{"compound": "amorphous (Al2O3)0.582(Na2O)0.236(SiO2)0.182", "method": "r2SCAN+rVV10", "remark": "a learned potential made the glass", "Cahill-Pohl minimum thermal conductivity at 300 K [W/(m K)]": 1.2, "Cahill-Pohl minimum thermal conductivity at high temperature [W/(m K)]": 1.5, "longitudinal speed of sound [km/s]": 6.55, "transverse speed of sound [km/s]": 3.70}
{"compound": "amorphous Sb20Ge14Se66", "method": "r2SCAN+rVV10", "remark": "a learned potential made the glass; its conductivities tend to be high", "Cahill-Pohl minimum thermal conductivity at 300 K [W/(m K)]": 0.26, "Cahill-Pohl minimum thermal conductivity at high temperature [W/(m K)]": 0.26, "longitudinal speed of sound [km/s]": 2.18, "transverse speed of sound [km/s]": 1.19}
{"compound": "amorphous Al60Si40 oxynitride with 50% N", "method": "r2SCAN+rVV10", "remark": "a learned potential made the glass", "Cahill-Pohl minimum thermal conductivity at 300 K [W/(m K)]": 1.5, "Cahill-Pohl minimum thermal conductivity at high temperature [W/(m K)]": 2.1, "longitudinal speed of sound [km/s]": 8.72, "transverse speed of sound [km/s]": 4.93}
{"compound": "amorphous In14As5Te9Se72 (at.%)", "method": "r2SCAN+rVV10", "remark": "a learned potential made the glass; its conductivities tend to be high", "Cahill-Pohl minimum thermal conductivity at 300 K [W/(m K)]": 0.28, "Cahill-Pohl minimum thermal conductivity at high temperature [W/(m K)]": 0.29, "longitudinal speed of sound [km/s]": 2.36, "transverse speed of sound [km/s]": 1.28}
{"compound": "amorphous ZnO–In2O3 (86.4 mol% ZnO, 13.6 mol% In2O3)", "method": "r2SCAN+rVV10", "remark": "a learned potential made the glass", "Cahill-Pohl minimum thermal conductivity at 300 K [W/(m K)]": 0.93, "Cahill-Pohl minimum thermal conductivity at high temperature [W/(m K)]": 1.1, "longitudinal speed of sound [km/s]": 5.14, "transverse speed of sound [km/s]": 2.47}
{"compound": "amorphous Ge26Sb13As5Se56", "method": "r2SCAN+rVV10", "remark": "a learned potential made the glass; its conductivities tend to be high", "Cahill-Pohl minimum thermal conductivity at 300 K [W/(m K)]": 0.29, "Cahill-Pohl minimum thermal conductivity at high temperature [W/(m K)]": 0.29, "longitudinal speed of sound [km/s]": 2.39, "transverse speed of sound [km/s]": 1.31}
{"compound": "amorphous Al61Ba39 oxynitride with 17% N", "method": "r2SCAN+rVV10", "remark": "a learned potential made the glass", "Cahill-Pohl minimum thermal conductivity at 300 K [W/(m K)]": 0.84, "Cahill-Pohl minimum thermal conductivity at high temperature [W/(m K)]": 0.93, "longitudinal speed of sound [km/s]": 5.10, "transverse speed of sound [km/s]": 2.69}
{"compound": "amorphous Si0.95Al0.05O0.208N1.178", "method": "r2SCAN+rVV10", "remark": "a learned potential made the glass", "Cahill-Pohl minimum thermal conductivity at 300 K [W/(m K)]": 1.5, "Cahill-Pohl minimum thermal conductivity at high temperature [W/(m K)]": 2.3, "longitudinal speed of sound [km/s]": 9.64, "transverse speed of sound [km/s]": 5.56}
{"compound": "amorphous (ZnO)0.75(SiO2)0.17(SnO2)0.08", "method": "r2SCAN+rVV10", "remark": "a learned potential made the glass", "Cahill-Pohl minimum thermal conductivity at 300 K [W/(m K)]": 0.96, "Cahill-Pohl minimum thermal conductivity at high temperature [W/(m K)]": 1.1, "longitudinal speed of sound [km/s]": 5.18, "transverse speed of sound [km/s]": 2.58}
{"compound": "amorphous (SiO2)0.79(TiO2)0.21", "method": "r2SCAN+rVV10", "remark": "a learned potential made the glass; the cells have voids", "Cahill-Pohl minimum thermal conductivity at 300 K [W/(m K)]": 0.97, "Cahill-Pohl minimum thermal conductivity at high temperature [W/(m K)]": 1.1, "longitudinal speed of sound [km/s]": 5.36, "transverse speed of sound [km/s]": 3.21}
{"compound": "amorphous (Al2O3)0.77(La2O3)0.23", "method": "r2SCAN+rVV10", "remark": "a learned potential made the glass", "Cahill-Pohl minimum thermal conductivity at 300 K [W/(m K)]": 1.1, "Cahill-Pohl minimum thermal conductivity at high temperature [W/(m K)]": 1.3, "longitudinal speed of sound [km/s]": 6.13, "transverse speed of sound [km/s]": 3.34}